Simulation summary

DFT (r2SCAN) run on Sc2CoCu2 (I4/mmm) finished: N(EF) = 0.38 per eV per atom
DFT (r2SCAN) run on La5Sn4 (C2/m) finished: N(EF) = 0.58 per eV per atom